Compound, Method, Remark, Calculated energy gap including band tails [eV]
amorphous 88.3SiO2·7.8Al2O3·3.9La2O3, HSE06, a learned potential made the glass, 5.785
amorphous 92SiO2·8MgO, HSE06, a learned potential made the glass, 5.850
amorphous Sr0.42Si0.37Al0.21O0.784N0.461, HSE06, a learned potential made the glass, 3.556